Calculated properties

Crystal & Space group & Theory & Result \\
\hline
Cs$_2$Rb$_2$AuI$_3$ & Cmmm, orthorhombic & rMS-RPBEl & volume of the conventional unit cell 981.2 Å³; number of formula units Z 2 \\
SrPb$_2$S$_3$ & C2/m, monoclinic & r²SCAN+rVV10 & volume of the unit cell (Z = 4) 639.8 Å³ \\
Cd$_2$Cu & I4/mmm, tetragonal & r²SCAN+D3(BJ) & unit-cell volume (Z = 2) 102.8 Å³ \\
Al$_3$Ga$_3$N$_4$As$_2$ & P3m1, trigonal & GGA-PBEsol & unit cell volume 170.2 Å³; number of formula units Z 1; volume per atom 14.18 Å³ \\